Calculated properties

With DFT (r2SCAN), we obtain for AlNiS7Y3 (P63) (at 600 kelvin) a frequency below which heat is carried (50%) of 43 cm-1 and a frequency below which heat is carried (90%) of 101 cm-1.
With DFT (r2SCAN), we obtain for BaSrGeO4 (P212121) (at 300 K) a frequency below which heat is carried (50%) of 46 cm-1 and a frequency below which heat is carried (90%) of 210 cm-1.
With DFT (r2SCAN), we obtain for BaNa2O6Si2 (P21) (at 300 kelvin) a frequency below which heat is carried (50%) of 56 cm-1 and a frequency below which heat is carried (90%) of 536 cm-1.
Calculations on MgMnO5P (Cc) (at 300 kelvin) with r2SCAN+U yield a frequency below which heat is carried (50%) of 80 cm-1 and a frequency below which heat is carried (90%) of 240 cm-1.
Calculations on tetragonal palladium sulfide (at 600 kelvin) with DFT (r2SCAN) yield a frequency below which heat is carried (50%) of 55 cm-1 and a frequency below which heat is carried (90%) of 111 cm-1.
Calculations on B6HoO18ScSr6 (R-3) (at 300 kelvin) with DFT (r2SCAN) yield a frequency below which heat is carried (50%) of 51 cm-1 and a frequency below which heat is carried (90%) of 175 cm-1.
Calculations on Mn2GeO4 (manganese orthogermanate) (Pbam) (at 600 kelvin) with r2SCAN+U yield a frequency below which heat is carried (50%) of 95 cm-1 and a frequency below which heat is carried (90%) of 301 cm-1.
Calculations on Ba4Nb2TeO12 (R3m) (at 600 K) with DFT (r2SCAN) yield a frequency below which heat is carried (50%) of 54 cm-1 and a frequency below which heat is carried (90%) of 195 cm-1.
With r2SCAN+rVV10, we obtain for alpha-gallium germanium telluride (at 600 kelvin) a frequency below which heat is carried (50%) of 47 cm-1 and a frequency below which heat is carried (90%) of 96 cm-1.
With DFT (r2SCAN), we obtain for H3NaNi (Pm-3m) (at 600 kelvin) a frequency below which heat is carried (50%) of 154 cm-1 and a frequency below which heat is carried (90%) of 243 cm-1.
Calculations on SrTeO3 (P21/c) (at 600 K) with DFT (r2SCAN) yield a frequency below which heat is carried (50%) of 41 cm-1 and a frequency below which heat is carried (90%) of 128 cm-1.
Calculations on Sn3GeO8 (Immm) (at 600 K) with DFT (r2SCAN) yield a frequency below which heat is carried (50%) of 98 cm-1 and a frequency below which heat is carried (90%) of 251 cm-1.
Calculations on CsVO3 (Pbcm) (at 300 K) with DFT (r2SCAN) yield a frequency below which heat is carried (90%) of 789 cm-1.
Calculations on BaAs2P (C2/m) (at 600 K) with r2SCAN+rVV10 yield a frequency below which heat is carried (50%) of 40 cm-1 and a frequency below which heat is carried (90%) of 92 cm-1.
With r2SCAN+rVV10, we obtain for ordered Mg0.5Cd0.5Te (Pmn21) (at 300 kelvin) a frequency below which heat is carried (50%) of 25 cm-1 and a frequency below which heat is carried (90%) of 63 cm-1.
Calculations on inverse spinel nickel manganite (Imma) (at 300 kelvin) with r2SCAN+U yield a frequency below which heat is carried (50%) of 80 cm-1 and a frequency below which heat is carried (90%) of 232 cm-1.
Calculations on Bi2NiPtO6 (R3) (at 600 K) with r2SCAN+U yield a frequency below which heat is carried (50%) of 40 cm-1 and a frequency below which heat is carried (90%) of 86 cm-1.
With r2SCAN+U, we obtain for O4VZn2 (C2/m) (at 300 kelvin) a frequency below which heat is carried (50%) of 82 cm-1 and a frequency below which heat is carried (90%) of 313 cm-1.
With r2SCAN+U, we obtain for CeH2CP2O6 (C2/m) (at 300 kelvin) a frequency below which heat is carried (50%) of 54 cm-1 and a frequency below which heat is carried (90%) of 141 cm-1.
Calculations on AuO2Sc (R-3m) (at 300 kelvin) with DFT (r2SCAN) yield a frequency below which heat is carried (50%) of 85 cm-1 and a frequency below which heat is carried (90%) of 249 cm-1.
Calculations on Mn2O5Sr2 (Pbam) (at 600 kelvin) with r2SCAN+U yield a frequency below which heat is carried (50%) of 80 cm-1 and a frequency below which heat is carried (90%) of 286 cm-1.
With r2SCAN+U, we obtain for spinel Cr4FeLiO8 (at 300 kelvin) a frequency below which heat is carried (50%) of 85 cm-1 and a frequency below which heat is carried (90%) of 197 cm-1.
Calculations on half-Heusler CoGeV (at 600 kelvin) with DFT (r2SCAN) yield a frequency below which heat is carried (50%) of 113 cm-1 and a frequency below which heat is carried (90%) of 246 cm-1.
Calculations on Ca6O8Zr (Fm-3m) (at 600 kelvin) with DFT (r2SCAN) yield a frequency below which heat is carried (50%) of 76 cm-1 and a frequency below which heat is carried (90%) of 211 cm-1.
Calculations on ilmenite-type cadmium metastannate (at 300 kelvin) with DFT (r2SCAN) yield a frequency below which heat is carried (50%) of 52 cm-1 and a frequency below which heat is carried (90%) of 128 cm-1.
With DFT (r2SCAN), we obtain for O2RbSm (R-3m) (at 300 kelvin) a frequency below which heat is carried (50%) of 82 cm-1 and a frequency below which heat is carried (90%) of 164 cm-1.
With r2SCAN+rVV10, we obtain for Ag2CuPTe4 (I-4) (at 300 kelvin) a frequency below which heat is carried (50%) of 27 cm-1 and a frequency below which heat is carried (90%) of 90 cm-1.
Calculations on Ba3KNbO6 (R-3c) (at 600 kelvin) with DFT (r2SCAN) yield a frequency below which heat is carried (50%) of 44 cm-1 and a frequency below which heat is carried (90%) of 188 cm-1.
Calculations on trirutile lithium hexafluorotitanate (at 300 kelvin) with DFT (r2SCAN) yield a frequency below which heat is carried (50%) of 87 cm-1 and a frequency below which heat is carried (90%) of 270 cm-1.
Calculations on B4DyMo (Pbam) (at 600 kelvin) with DFT (r2SCAN) yield a frequency below which heat is carried (50%) of 79 cm-1 and a frequency below which heat is carried (90%) of 203 cm-1.
Calculations on Ba2O6SnTi (Fm-3m) (at 600 kelvin) with DFT (r2SCAN) yield a frequency below which heat is carried (50%) of 78 cm-1 and a frequency below which heat is carried (90%) of 295 cm-1.
Calculations on NaInO2 (R-3m) (at 300 K) with DFT (r2SCAN) yield a frequency below which heat is carried (50%) of 98 cm-1 and a frequency below which heat is carried (90%) of 192 cm-1.